We ran r²SCAN on K₂Cu₃US₅ [Cmcm] and found that its field gradient Vzz (K) is -0.93 ×10²¹ V/m², its field gradient's asymmetry (K) is 0.14, its quadrupole coupling size (K) is 1.35 MHz and its highest NQR line (K) is 0.677 MHz. When TmOI (thulium oxide iodide) [P4/nmm] is calculated with r²SCAN+rVV10, the field gradient Vzz (O) is 0.60 ×10²¹ V/m², the field gradient's asymmetry (O) is 0.00, the quadrupole coupling size (O) is 0.373 MHz, the highest NQR line (O) is 0.112 MHz, the field gradient Vzz (I) is -5.14 ×10²¹ V/m² and the field gradient's asymmetry (I) is 0.00.